Simulation summary

titanium ruthenium oxide TiRuO$_{4}$ (Cmmm)
functional: DFT (LDA)
remark: other calculations of this phase find no net moment
net magnetic moment per formula unit: 0.91 μB